First-principles data

1. CuAu-I ordered In0.5Ga0.5As [P-4m2], Si–vacancy complex (Si_Ga–Vac_Ga), long-range-ordered alloy: DFT-HSE06 (remark: Si_Ga–v_Ga(-2) can rearrange into a lower defect; Si_Ga–v_Ga can rearrange into a lower defect) spin magnetic moment in the -2 charge state 0 Bohr magnetons
2. ZrCdBi2O6 [R3]: DFT-HSE06 computed bandgap 4.14 eV
3. MnSnS4 [P2/m]: r²SCAN+rVV10 computed bandgap 0.68 eV
4. Mn5SnCl12 [C2/m]: r²SCAN+U+rVV10 μ_0M 0.14 T